Computed values

Crystal & Functional & Remark & Result & measured \\
\hline
F-43m NbFeSb(110) on Fddd Sc2S3(001) & r2SCAN+rVV10 with HSE06 band edges & - & valence offset (film less substrate) 1.02 eV; conduction offset (film less substrate) 0.347 eV & - \\
Pna2$_1$ MgSiN$_2$(120)/P6$_3$/mmc BaAgSb(10$\bar{1}$2) heterojunction & r2SCAN+rVV10 with HSE06 band edges & - & valence offset (film less substrate) -2.84 eV; conduction offset (film less substrate) 2.40 eV & - \\
R$\bar{3}$m Al$_4$C$_3$(0001)/I4$_1$/amd ZrSiO$_4$(100) heterojunction & r2SCAN+rVV10 with HSE06 band edges & - & valence offset (film less substrate) 4.32 eV; conduction offset (film less substrate) -0.02 eV & - \\
Fm$\bar{3}$m LiBr(100)/Fddd RuAl$_2$(001) heterojunction & r2SCAN+rVV10 with HSE06 band edges & - & valence offset (film less substrate) -3.75 eV; conduction offset (film less substrate) 1.79 eV & - \\
P2/c ZnWO$_4$(010)/Pm$\bar{3}$m Ca$_3$SnO(100) heterojunction & r2SCAN+rVV10 with HSE06 band edges & - & valence offset (film less substrate) -4.62 eV; conduction offset (film less substrate) -0.515 eV & - \\
I4$_1$/a SrMoO$_4$(001)/P4/nmm WO$_3$(001) heterojunction & r2SCAN+rVV10 with HSE06 band edges & - & valence offset (film less substrate) -0.224 eV; conduction offset (film less substrate) 3.29 eV & - \\
I4$_1$/a BaMoO$_4$(001)/Cmc2$_1$ SrBi$_2$Ta$_2$O$_9$(100) heterojunction & r2SCAN+rVV10 with HSE06 band edges & - & valence offset (film less substrate) -0.58 eV; conduction offset (film less substrate) 1.21 eV & - \\
R$\bar{3}$c InF$_3$(01$\bar{1}$2)/Pn$\bar{3}$m Cu$_2$O(111) heterojunction & r2SCAN+rVV10 with HSE06 band edges & - & valence offset (film less substrate) -4.87 eV; conduction offset (film less substrate) -0.385 eV & - \\
Pnnm RuP$_2$(010)/R$\bar{3}$m SrZrN$_2$(10$\bar{1}$4) heterojunction & r2SCAN+rVV10 with HSE06 band edges & - & valence offset (film less substrate) -0.00492 eV; conduction offset (film less substrate) -0.106 eV & - \\
R-3m LiCoO2(10-14) on P4mm BaTiO3(100) & r2SCAN+rVV10 with HSE06 band edges & - & valence offset (film less substrate) 0.761 eV; conduction offset (film less substrate) 1.73 eV & - \\
P63mc AlN(0001)B on P-3m1 CaMg2N2(0001), fit 2 & r2SCAN+rVV10 with HSE06 band edges & - & valence offset (film less substrate) -2.22 eV; conduction offset (film less substrate) 0.116 eV & - \\
Pnma LaLuO$_3$(001)/Pmc2$_1$ ScAlN$_2$(010) [wurtzite (10-10)] heterojunction & r2SCAN+rVV10 with HSE06 band edges & - & valence offset (film less substrate) -1.80 eV; conduction offset (film less substrate) 0.544 eV & - \\
Ia-3 Sc2O3(100) on F-43m GaN(100) & r2SCAN+rVV10 with HSE06 band edges & - & valence offset (film less substrate) -1.99 eV; conduction offset (film less substrate) 0.69 eV & the interface of GaN with Sc2O3: valence band offset 0.8 eV (GaN's edge is the higher, pulsed laser deposited film, XPS), conduction band offset 2.1 eV (Sc2O3's edge is the higher, plasma-enhanced MBE film, XPS) \\
Pnma YScO3(001) on F-43m InSb(110) & r2SCAN+rVV10 with HSE06 band edges & - & valence offset (film less substrate) -2.92 eV; conduction offset (film less substrate) 3.30 eV & - \\
R$\bar{3}$m SnSb$_2$Te$_4$(0001)/Fd$\bar{3}$m Si(100) heterojunction, fit 4 & r2SCAN+rVV10 with HSE06 band edges & - & valence offset (film less substrate) 0.665 eV; conduction offset (film less substrate) -0.232 eV & - \\
R$\bar{3}$m KErTe$_2$(0001)/R$\bar{3}$m RbTmO$_2$(0001) heterojunction, fit 4 & r2SCAN+rVV10 with HSE06 band edges & 4f levels left out & valence offset (film less substrate) 1.30 eV; conduction offset (film less substrate) -2.17 eV & - \\
P$\bar{4}$m2 InGaSb$_2$(100) [zincblende (110)]/F$\bar{4}$3m ZnSe(110) heterojunction & r2SCAN+rVV10 with HSE06 band edges & - & valence offset (film less substrate) 1.32 eV; conduction offset (film less substrate) -0.91 eV & - \\
Pbam PbZrO$_3$(100)/P6$_3$/mmc WS$_2$(0001) heterojunction & r2SCAN+rVV10 with HSE06 band edges & - & valence offset (film less substrate) -0.03 eV; conduction offset (film less substrate) 2.00 eV & - \\
P63/mmc InGaO3(0001) on P42/mnm TiO2(110) & r2SCAN+rVV10 with HSE06 band edges & - & valence offset (film less substrate) -0.375 eV; conduction offset (film less substrate) -0.453 eV & - \\
Cmce Ba$_2$PdF$_6$(100)/Fd$\bar{3}$m Si(100) heterojunction & r2SCAN+rVV10 with HSE06 band edges & - & valence offset (film less substrate) -2.50 eV; conduction offset (film less substrate) 0.407 eV & - \\
P3221 SiO2(10-10) on R-3c Cr2O3(01-12) & r2SCAN+rVV10 with HSE06 band edges & - & valence offset (film less substrate) -1.62 eV; conduction offset (film less substrate) 1.70 eV & - \\
Pna2$_1$ LiB$_3$O$_5$(100)/I$\bar{4}$2d CuInSe$_2$(101) heterojunction & r2SCAN+rVV10 with HSE06 band edges & - & valence offset (film less substrate) -4.79 eV; conduction offset (film less substrate) 2.89 eV & - \\
Pnnm PtO$_2$(110)/Pna2$_1$ ZnCl$_2$(010) heterojunction & r2SCAN+rVV10 with HSE06 band edges & - & valence offset (film less substrate) 1.08 eV; conduction offset (film less substrate) -2.37 eV & - \\
Fm-3m NaBr(100) on I-4 Cu2ZnGeTe4(001) & r2SCAN+rVV10 with HSE06 band edges & - & valence offset (film less substrate) -2.19 eV; conduction offset (film less substrate) 2.76 eV & - \\
Fm$\bar{3}$m Mg$_2$Sn(111)/Pnma SrCaGe(001) heterojunction & r2SCAN+rVV10 with HSE06 band edges & - & valence offset (film less substrate) 0.19 eV; conduction offset (film less substrate) -0.62 eV & - \\
Cc Cu$_2$SnS$_3$(010)/Fm$\bar{3}$m PbS(110) heterojunction & r2SCAN+rVV10 with HSE06 band edges & - & valence offset (film less substrate) -0.58 eV & - \\
P-4m2 CdZnTe2(100) [zincblende (110)] on F-43m InAs(110) & HSE06 & not checked against measurements & valence offset (film less substrate) -0.06 eV; conduction offset (film less substrate) 1.19 eV & - \\
Ibam SiS2(100) on R-3m Bi2Te2S(0001) & r2SCAN+rVV10 with HSE06 band edges & - & valence offset (film less substrate) -1.62 eV; conduction offset (film less substrate) 2.02 eV & - \\
P$\bar{4}$m2 AlGaAs$_2$(112) [zincblende (110)]/I$\bar{4}$2d CuGaSe$_2$(110) heterojunction, fit 2 & r2SCAN+rVV10 & not checked against measurements & valence offset (film less substrate) -0.23 eV; conduction offset (film less substrate) 0.57 eV & - \\
P$\bar{6}$m2 InSe(0001)/Fd$\bar{3}$m Si(111) heterojunction & r2SCAN+rVV10 with HSE06 band edges & - & valence offset (film less substrate) 0.909 eV; conduction offset (film less substrate) 0.894 eV & - \\
F-43m InAs(111)A on F-43m AlSb(111)B, fit 3 & r2SCAN+rVV10 with HSE06 band edges & not checked against measurements & valence offset (film less substrate) -0.11 eV; conduction offset (film less substrate) -1.37 eV & the interface of AlSb with InAs: conduction band offset 1.3 eV (AlSb's edge is the higher); the interface of InAs with AlSb: valence band offset 0.11 eV (AlSb's edge is the higher, 300 K) \\
P4/nmm BaZrN$_2$(001)/Pm$\bar{3}$m Ca$_3$SnO(100) heterojunction & r2SCAN+rVV10 with HSE06 band edges & - & valence offset (film less substrate) -2.62 eV; conduction offset (film less substrate) -0.87 eV & - \\